First-principles data

crystal & space group & case & method & remark & result \\
\hline
C4H10CaN2O10 & C2/c & electrons & r²SCAN with spin–orbit coupling & The electrons are so heavy that they may hop rather than move in bands, which the calculation assumes & thermopower at 900 K for a doping level of 1e+18 cm⁻³ -782 uV/K; thermopower at 900 K for a doping level of 1e+19 cm⁻³ -584 uV/K; thermopower at 900 K for a doping level of 1e+20 cm⁻³ -385 uV/K; thermopower at 900 K for a doping level of 1e+21 cm⁻³ -185 uV/K \\
CsEuS₂ & R3̄m & - & r²SCAN+rVV10 & - & C11 69.5 GPa; C12 20.3 GPa; C13 26.2 GPa; C33 74.8 GPa; C44 22.4 GPa; C14 9.2 GPa \\
NiFe2(PO4)2 & P21/c & at 600 K & r²SCAN+U & - & κ_L 3.2 W/m-K; lattice thermal conductivity κ_l in the absence of isotopic disorder 3.2 W/m-K; lattice thermal conductivity at a crystallite size of 100 nm 2.7 W/m-K; phonon thermal diffusivity 0.99 mm²/s; volumetric heat capacity at constant volume 3.19 MJ/(m³ K); mode-heat-capacity-weighted average anharmonic linewidth as a percentage of frequency 3.9 \\
BaRh₄Sn₆ & I4̄2m & tin-119 Mössbauer spectra & r²SCAN & - & mean isomer shift δ with respect to CaSnO₃ or SnO₂ 1.95 mm/s \\
BiSbSSe₂ & P3m1 & - & optPBE-vdW & without LO-TO splitting & highest Γ-point phonon frequency 217 cm⁻¹ \\
BaZnTe₂O₇ & Ama2 & N(O), on the 4b lattice site at 0.25, 0.48, 0.97 & r²SCAN with HSE06 band edges & - & zero-phonon line energy E_ZPL for capture of a hole by the defect with charge -1 1.87 eV; ΔE_b (classical, nonradiative hole capture, q = -1) 0.12 eV \\
monoclinic LaTaO4 & P21/c & N on O's site, site 4e at 0.33 0.67 0.95 & r²SCAN with HSE06 band edges & - & PL FWHM (300 K, electron capture, initial charge 0) 0.65 eV \\
C26H10N4S4 & P-1 & - & r²SCAN+rVV10 & - & E_form 0.2 eV per atom \\
C₆H₁₀O₅ & C2 & - & r²SCAN+rVV10 & - & electron band mass 14.00 m_e \\
amorphous Si66Al34 oxynitride with 11% N & - & - & r²SCAN+rVV10 & a learned potential made the glass & electronic dielectric constant 2.51; static dielectric constant 5.57 \\
SrCu₂O₄ & I4₁/a & - & r²SCANh & - & ε_s 10 \\
trigonal CaMg₂Sb₂(101̄1)/hexagonal indium nitride (101̄0) junction & - & - & r²SCAN+rVV10 & - & interfacial work of separation 1.27 J/m²; shortest interatomic distance across the interface 2.00 Å; interfacial dipole -0.746 eV \\
Li2LaTcN4 & Pmn21 & - & r²SCAN & - & energy above the hull (EAH) 0.0 meV per atom; crystal binding energy relative to isolated atoms 4.92 eV per atom; ρ_calc 4.93 g/cc \\
Mn₃Fe & P4/mmm & - & r²SCAN & - & imaginary part of the interband dielectric function at 0.5 eV 28; imaginary part of the interband dielectric function at 0.75 eV 22; imaginary part of the interband dielectric function at 1 eV 26; imaginary part of the interband dielectric function at 1.25 eV 34; imaginary part of the interband dielectric function at 1.5 eV 43; imaginary part of the interband dielectric function at 2 eV 34 \\
Nb₅Pt₃ & Cmmm & - & r²SCAN & - & average Bader volume of Nb 14.7 Å^3; average Bader volume of Pt 20.4 Å^3 \\
CsSm(CO₃)₂ & C2/c & Vac(O), 8f site at (0.24, 0.47, 0.37) & DD-RSH-CAM & 4f levels left out & trap level E_t − E_v (2+/0) 4.79 eV; trap depth E_c − E_t (2+/0) 4.00 eV; trap level E_t − E_v (0/-) 7.58 eV; trap depth E_c − E_t (0/-) 1.22 eV; trap level E_t − E_v (-/2-) 8.46 eV; trap depth E_c − E_t (-/2-) 0.33 eV \\
Mo₂Fe₅AlB₂ & P4/mbm & - & r²SCAN & - & principal component of the electric field gradient at the molybdenum site 6.45 ×10²¹ V/m²; EFG asymmetry parameter η at the Mo site 0.74; abs(C_Q) for Mo 3.43 MHz; frequency of the uppermost Mo NQR line 0.947 MHz; principal component of the electric field gradient at the aluminum site 0.10 ×10²¹ V/m²; EFG asymmetry parameter η at the Al site 0.00 \\
C13H11NO4 & P-1 & - & r²SCAN+rVV10 & - & mean Bader charge on carbon atoms 0.39 e; mean Bader charge on hydrogen atoms 0.09 e; mean Bader charge on oxygen atoms -1.19 e; mean Bader charge on nitrogen atoms -1.27 e \\
LuB₃ & Pbam & - & r²SCAN & - & E_form -0.4 eV per atom \\
BaPdAu2 & R-3m & - & r²SCAN & - & ρ_calc 10.34 g/cc; ⟨d_NN⟩ 2.861 Å; a-axis length 4.672 Å; lattice parameter c 16.25 Å; average Au-site bond length (10 nearest neighbors) 3.053 Å \\
BaMg4AuZn2 & R-3m & - & r²SCAN & - & ħω_p 4.70 eV; v_F,rms 6.90 ×10⁵ m/s; ρ·λ 16.9 ×10⁻¹⁶ Ω m²; ħω_p,min 2.61 eV; largest principal plasma frequency 5.46 eV; product of resistivity and electron mean free path along the most favourable axis 12.9 ×10⁻¹⁶ Ω m² \\
Ba₂AgSn₇ & P4̄m2 & - & r²SCAN & - & reflectance trough wavelength 480 nm; R at the reflectance dip 58 % \\
ordered Cd₀.₂₅Zn₀.₇₅Se & P4̄3m & Vac(Se), under the most favorable growth conditions for the defect & r²SCAN with HSE06 band edges & - & ΔH_f (E_F = E_VBM + E_g/2) 1.58 eV \\
Ba₆AlSb₂ & P6̄2m & - & r²SCAN+rVV10 & - & C11 30.6 GPa; C12 26.7 GPa; C13 12.6 GPa; C33 38.3 GPa; C44 17.0 GPa \\
Ba₂PtZrO₆ & Fm3̄m & 300 K & r²SCAN & - & frequency at 50% cumulative lattice thermal conductivity for 100 nm grains 91 cm⁻¹; frequency at 90% cumulative lattice thermal conductivity for 100 nm grains 277 cm⁻¹ \\
Au₃TaSe₂Te₂ & Cmm2 & - & MS2 & - & hole effective mass m_h* harmonically averaged over directions 0.336 m_e \\
Cs₃K₃PbI₈ & R3̄m & - & r²SCAN+rVV10 & - & energy above the hull (EAH) 38 meV per atom; crystal binding energy relative to isolated atoms 2.84 eV per atom; ρ_calc 3.75 g/cc; formation enthalpy with spin-orbit coupling -1.490 eV per atom \\
Ag6Zn3In & P21/m & - & r²SCAN & - & worst-axis ρ_0λ 13.0 ×10⁻¹⁶ Ω m² \\
LaSeF & P6̄m2 & conduction electrons & HSE06 with spin–orbit coupling & - & maximum power factor per unit relaxation time (PF/τ) at 300 K 2.4 ×10¹⁰ W/(m K² s); maximum power factor per unit relaxation time (PF/τ) at 600 K 6.7 ×10¹⁰ W/(m K² s); maximum power factor per unit relaxation time (PF/τ) at 900 K 12 ×10¹⁰ W/(m K² s) \\
CsTlZrF6 & P312 & - & r²SCAN with spin–orbit coupling & - & spin splitting ΔE_VB 6 meV; spin-splitting energy ΔE (CB) 21 meV; spin-splitting parameter α of the conduction band 0.12 eV Å \\
Hg₃BeTe₄ & I4̄2m & - & r²SCAN+rVV10 & - & C11 62.4 GPa; C12 39.8 GPa; C13 40.0 GPa; C33 61.0 GPa; C44 24.1 GPa; C66 25.4 GPa \\
NaAlF₄ & P2₁/c & - & r²SCAN & - & Al 3p orbital occupancy per atom 0.5; Al 3p-band center vs. VBM (occupied states) -3.46 eV; F 2p orbital occupancy per atom 5.7; F 2p-band center vs. VBM (occupied states) -1.82 eV \\